Hg impurity in W at T = 750 K | r²SCAN | grain-boundary segregation free energy ΔG<sub>seg</sub>: -1.727 eV | GB segregation energy at the energetically preferred site: -2.118 eV | ΔV per solute atom: 3.360 Å³